## LiRh2In (Fm-3m)
GAM results
lowest Γ-point phonon frequency excluding acoustic modes (imaginary reported as negative): 152.3 cm⁻¹

## cubic inverse perovskite Sr3GeO, in the Sr3SnO lattice
BEEF-vdW results
remark: doubtful
lowest Γ-point phonon frequency excluding acoustic modes (imaginary reported as negative): 43.43 cm⁻¹